DFT results

According to r2SCAN + SOC, CaCoRhAs₂ in I4̄m2 has a mL(Co) with spins along the c direction of 0.057 μ_B and an orbital magnetic moment of cobalt with spins along [110] of 0.053 μ_B.
At the r2SCAN+rVV10 level, La₄SeS₃ in Cmmm shows a NN La–S separation of 2.89 Å and a NN La–Se separation of 3.03 Å.
According to r2SCAN shifted to the HSE06 gap, FeGa2S4 in I-4 has a real part of the refractive index at 589 nm with the electric field perpendicular to c of 2.30 and a n (E ∥ c, λ = 589 nm) of 2.27.
According to DFT-r2SCAN, Mg₂Zn₃ in Cmce has a formation energy from the elements of -0.10 eV atom⁻¹.
According to DFT-r2SCAN, HfTiC₂ in R3̄m has an imaginary part of the dielectric constant due to interband transitions at 0.5 eV of 28, an imaginary part of the dielectric constant due to interband transitions at 0.75 eV of 32, an imaginary part of the dielectric constant due to interband transitions at 1 eV of 26, an imaginary part of the dielectric constant due to interband transitions at 1.25 eV of 21, an imaginary part of the dielectric constant due to interband transitions at 1.5 eV of 18 and an imaginary part of the dielectric constant due to interband transitions at 2 eV of 15.
At the revPBE0 level, Hg₄SSe₂Te in Pmm2 shows a computed band gap of 0.29 eV.
At the r2SCAN+rVV10 level, KAgSe₂ in C2/c shows a formation energy from the elements of -0.63 eV atom⁻¹.
At the DFT-PBEsol level, lime (CaO) ((110) in-plane biaxial strain of -3.6%) shows a CBM effective mass of 0.53 m0. Experiment gives unstrained CaO (phase not stated) an electron mass of 0.5 m_e (700 K, Hall mobility).
At the DFT-r2SCAN level, LaRuIn2 in Cmcm shows a R at λ = 450 nm of 47 %, a R at λ = 550 nm of 47 %, a R at λ = 633 nm of 48 % and a R at λ = 650 nm of 47 %.
At the r2SCAN+rVV10 and HSE06 level, Mg₄MnTe₄S in I4̄ shows a highest electromechanical coupling k² in the thickness-shear mode of 1.9 %, a largest effective transverse piezoelectric coefficient of a clamped film of 0.17 C m⁻² and an energy harvesting figure of merit in the optimum orientation of 0.45 GPa.
According to r2SCAN+rVV10, a cubic La(100)/hexagonal BeO(101̄0) junction has a smallest cross-interface atomic separation of 2.63 Å and a dipole potential step across the interface of -0.0663 eV.
According to PET-OMat-S (machine-learned potential), V substituting for Mo in Ti3MoRuCo in P4mm (1 in 4) has a substitution energy of 0.19 eV.
According to r2SCAN+rVV10, a tetragonal IrO₂(101)/tetragonal TiH₂(101) junction, fit 2 has a work of separation per unit area of 3.95 J m⁻², a smallest cross-interface atomic separation of 1.66 Å and a Φ(IrO₂) − Φ(TiH₂) of 1.22 eV.
At the DFT-HSE06 level, Te-Sb-Si glass (25 at.% Sb and 20 at.% Si, balance Te) (remark: a learned potential made the glass) shows a computed band gap excluding tail states of 1.515 eV.
At the HSE06 + SOC level, electrons in SnSiSe4 in P-42c shows a max. power factor/τ (Seebeck magnitude ≥ 100 μV/K, T = 300 K) of 2.1 ×10¹⁰ W/(m K² s).
According to DFT-HSE06, CaAg₂O₄ in I4₁/a has a computed band gap of 2.48 eV.
At the r2SCAN+rVV10 level, HfTiBi4 in I422 shows an optical dielectric constant (real part, 633 nm) of 8.9 and an optical dielectric constant (imaginary part, 633 nm) of 32.
According to r2SCAN+rVV10, Ga2Se3 in R-3m has an interlayer sliding barrier of 3.05 meV Å⁻².
According to r2SCAN+U+rVV10, MnAl₂I₄Br₄ in C2/m has a magnitude of the Mn spin magnetic moment with spin-orbit coupling of 4.59 μ_B.
According to HSE03, a (112̄0)-oriented surface of hexagonal Gd₂O₂S (3.8 Å thick layer) has a VBM depth below vacuum of 5.35 eV.
At the DFT-r2SCAN level, MnPt₂ in Cmcm shows a lightness in the CIE L*a*b* color space of 83, a CIELAB red-green coordinate a* of -1, a CIELAB b* of 0.00 and a colour coordinate C* (CIELAB) of 1.
According to DFT-r2SCAN, alpha-Ta₂C has a first moment of the normalized tantalum partial phonon density of states of 160 1/cm and a first moment of the normalized carbon partial phonon density of states of 642 1/cm.
According to r2SCAN+rVV10 with HSE06 band edges, Rb vacancy in RbTi2Br9 in P2/c (remark: further charges may be stable) has a no. of unpaired e⁻ (charge 0) of 1 and a no. of unpaired e⁻ (charge -1) of 0.00.
At the DFT (LDA) level, Ca₂AlN₄ in I4/mmm shows an atomic volume of 11.9 Å3/atom.